DFT results

[r²SCAN+rVV10] intermetallic BaCuBi3 [No. 31] (remark: metallic, and in good metals electrons carry most of the heat): Pugh's ductility index (B/G) = 5.13, longitudinal acoustic velocity = 2.61 km s⁻¹, transverse elastic wave velocity v_t = 1.03 km s⁻¹, average sound velocity = 1.16 km s⁻¹, Debye temperature = 111 K, minimum lattice thermal conductivity κ_min = 0.27 W/(m K)